[mBJ] CrSbO4 [I41md]: calculated mBJ band gap = 2.36 eV